DFT results

Ag2BaGeS3Te (P1, No. 1) was studied in r²SCAN (remark: signs depend on the cell's orientation), where its second-harmonic coefficient (d12) equals 10.6 pm/V, its second-harmonic coefficient (d16) equals -3.55 pm/V, its second-harmonic coefficient (d14) equals -2.97 pm/V and its second-harmonic coefficient (d13) equals 1.09 pm/V.
AgAuO4Y2 (P-6m2, No. 187) was studied in r²SCAN (remark: signs depend on the cell's orientation), where its second-harmonic coefficient (d22) equals 0.55 pm/V.
GaO6SbZr (P42nm, No. 102) was studied in r²SCAN (remark: signs depend on the cell's orientation), where its second-harmonic coefficient (d33) equals 1.39 pm/V and its second-harmonic coefficient (d31) equals -0.31 pm/V.
Within r²SCAN, NbO5P (Pna21, No. 33) (remark: signs depend on the cell's orientation) is found to have a second-harmonic coefficient (d32) of -0.57 pm/V, a second-harmonic coefficient (d31) of -0.40 pm/V and a second-harmonic coefficient (d33) of 0.02 pm/V.
Pb3SnTe4 (Pmn21) was studied in r²SCAN (remark: signs depend on the cell's orientation), where its second-harmonic coefficient (d33) equals -419 pm/V, its second-harmonic coefficient (d32) equals 12.6 pm/V and its second-harmonic coefficient (d31) equals -2.37 pm/V.
O11Sn4Sr4 (P1, No. 1) was studied in r²SCAN (remark: signs depend on the cell's orientation), where its second-harmonic coefficient (d23) equals 2.34 pm/V, its second-harmonic coefficient (d13) equals -1.80 pm/V, its second-harmonic coefficient (d14) equals 0.83 pm/V and its second-harmonic coefficient (d32) equals -0.50 pm/V.
Within r²SCAN, AgS7SiSm3 (P63, No. 173) (remark: signs depend on the cell's orientation) is found to have a second-harmonic coefficient (d33) of -5.75 pm/V and a second-harmonic coefficient (d31) of -1.50 pm/V.